First-principles data

ordered Na0.5Li0.5CdI3 (#8) by DFT-LDA (remark: doubtful: it includes the strain energy of another functional's geometry) => enthalpy of formation -1.09 eV atom⁻¹
AuRh2La2 (#127) by r²SCAN => EFG tensor eigenvalue Vzz for La -9.93 ×10²¹ V/m², abs(CQ) for La 49.5 MHz, highest La NQR frequency 9.81 MHz, EFG tensor eigenvalue Vzz for Rh 12.8 ×10²¹ V/m², (Vxx − Vyy)/Vzz at the Rh site 0.29
Cs3IrF6 (C2/m) by r²SCAN => E above hull 8 meV/atom, cohesion energy 3.94 eV atom⁻¹, density 5.43 g/cm^3, formation energy per atom including spin-orbit coupling -2.512 eV atom⁻¹
Pd7Mn3 (#12) by r²SCAN => volume 14.9 Å^3/atom